Simulation summary

Task: estimate the r²SCAN + SOC result for LaFe<sub>12</sub>B<sub>6</sub> [R-3m].
Answer: magnetocrystalline anisotropy constant -0.89 MJ/m³, magneto-crystalline anisotropy energy E<sub>MCA</sub> -0.095 meV per magnetic atom and total spin magnetisation (μ₀M_spin) 1.48 T

Task: estimate the r²SCAN + SOC result for NbFeRh<sub>6</sub> [P4/mmm].
Answer: magnetocrystalline anisotropy constant 0.27 MJ/m³, magneto-crystalline anisotropy energy E<sub>MCA</sub> 0.19 meV per magnetic atom, anisotropy field 1.6 T, magnetic hardness parameter κ 1.39, upper limit of the energy product 35 kJ/m³ and total spin magnetisation (μ₀M_spin) 0.42 T

Q: What does r²SCAN + SOC give for V<sub>3</sub>FeRu<sub>2</sub> [P4/mmm]?
A: The magnetocrystalline anisotropy constant is -0.19 MJ/m³, the magneto-crystalline anisotropy energy E<sub>MCA</sub> is -0.046 meV per magnetic atom and the total spin magnetisation (μ₀M_spin) is 0.10 T.

Q: What does r²SCAN + SOC give for Ni<sub>3</sub>Cu<sub>2</sub> [R-3m]?
A: The magnetocrystalline anisotropy constant is -0.48 MJ/m³, the magneto-crystalline anisotropy energy E<sub>MCA</sub> is -0.055 meV per magnetic atom and the total spin magnetisation (μ₀M_spin) is 0.33 T.

Task: estimate the r²SCAN + SOC result for BaMn<sub>2</sub>Sn<sub>2</sub> [I4/mmm].
Answer: magnetocrystalline anisotropy constant 0.89 MJ/m³ and magneto-crystalline anisotropy energy E<sub>MCA</sub> 0.37 meV per magnetic atom

Task: estimate the r²SCAN + SOC result for YTaCo2 [P4/mmm].
Answer: magnetocrystalline anisotropy constant 1.12 MJ/m³ and magneto-crystalline anisotropy energy E<sub>MCA</sub> 0.23 meV per magnetic atom

Q: What does r²SCAN + SOC give for Mn3Ga2O8 [C2/m]?
A: The magnetocrystalline anisotropy constant is 1.53 MJ/m³ and the magneto-crystalline anisotropy energy E<sub>MCA</sub> is 0.45 meV per magnetic atom.

Q: What does r²SCAN + SOC give for Ti<sub>6</sub>Fe<sub>5</sub>Zn [Immm]?
A: The magnetocrystalline anisotropy constant is 0.016 MJ/m³, the magneto-crystalline anisotropy energy E<sub>MCA</sub> is 0.0033 meV per magnetic atom and the total spin magnetisation (μ₀M_spin) is 0.10 T.

Task: estimate the r²SCAN + SOC result for ScCr<sub>2</sub>Te<sub>4</sub> [C2/m].
Answer: magnetocrystalline anisotropy constant 0.71 MJ/m³, magneto-crystalline anisotropy energy E<sub>MCA</sub> 0.41 meV per magnetic atom, anisotropy field 4.0 T, magnetic hardness parameter κ 2.13, upper limit of the energy product 39 kJ/m³ and total spin magnetisation (μ₀M_spin) 0.44 T

Q: What does r²SCAN + SOC give for LaMnNiSi<sub>2</sub> [I-4m2]?
A: The magnetocrystalline anisotropy constant is -0.59 MJ/m³, the magneto-crystalline anisotropy energy E<sub>MCA</sub> is -0.32 meV per magnetic atom and the total spin magnetisation (μ₀M_spin) is 0.54 T.

Q: What does r²SCAN + SOC give for NiIr [Cm]?
A: The magnetocrystalline anisotropy constant is 11.2 MJ/m³, the magneto-crystalline anisotropy energy E<sub>MCA</sub> is 1.1 meV per magnetic atom, the anisotropy field is 52 T, the magnetic hardness parameter κ is 6.95, the upper limit of the energy product is 58 kJ/m³ and the total spin magnetisation (μ₀M_spin) is 0.54 T.

Task: estimate the r²SCAN + SOC result for Fe<sub>2</sub>Zn [I4/mmm].
Answer: magnetocrystalline anisotropy constant 1.81 MJ/m³, magneto-crystalline anisotropy energy E<sub>MCA</sub> 0.21 meV per magnetic atom, anisotropy field 2.8 T, magnetic hardness parameter κ 0.93, upper limit of the energy product 519 kJ/m³ and total spin magnetisation (μ₀M_spin) 1.61 T